Calculations on Ti3ZnIn2 (space group P4/mmm, tetragonal) with PET-MAD-S 1.6 (machine-learned potential) yield a cell volume of 106.8 Å³, a number of atoms in the cell of 6 and a volume per atom of 17.80 Å³. Calculations on Cs4Ge3Si (space group P-43n) with r²SCAN yield a cell volume of 2589 Å³ and a number of formula units Z of 8. With r²SCAN, we obtain for Cd2ZnSe3 (space group P3m1, trigonal) a cell volume of 159.8 Å³ and a number of atoms in the cell of 6. With r²SCAN+rVV10, we obtain for TlLuSe2 (space group R-3m, rhombohedral) a cell volume (hexagonal axes, 12 atoms) of 328.8 Å³. With r²SCAN+rVV10, we obtain for calcite-type ScBO3 (space group R-3c, rhombohedral) a cell volume (hexagonal axes, 30 atoms) of 298.2 Å³. With r²SCAN+D4, we obtain for In3PAs2 (space group Immm, orthorhombic) a cell volume (12 atoms) of 263.3 Å³. With PBEsol, we obtain for ZrGeSi (space group F222, orthorhombic) a cell volume (Z = 8) of 405.9 Å³. Calculations on K2O2 (space group Cmce, orthorhombic) with PBE yield a cell volume (Z = 8) of 633.6 Å³. With PBEsol, we obtain for Na3YCl6 (space group Fm-3m, cubic) a cell volume (Z = 4) of 1144 Å³ and a volume per atom of 28.60 Å³. Calculations on MgSbSe2Br (space group C2/m, monoclinic) with rev-vdW-DF2 yield a cell volume (Z = 4) of 521.6 Å³. Calculations on TiS2 (space group Pnma, orthorhombic) with r²SCAN+rVV10 yield a cell volume of 229.7 Å³ and a number of formula units Z of 4. Calculations on CuIn3 (space group P63/mmc, hexagonal) with PBEsol yield a cell volume of 174.9 Å³ and a number of formula units Z of 2.